r2SCAN+rVV10 predicts that Fd-3m LiGa(111) on Fm-3m Na2Te(111) has a shortest distance across the interface of 2.68 angstrom and an interface dipole Δ of 0.730 eV. r2SCAN+rVV10 predicts that C10H12ClF6N4OPPtS (space group P-1) has a cohesive energy with SOC of 4.61 eV per atom.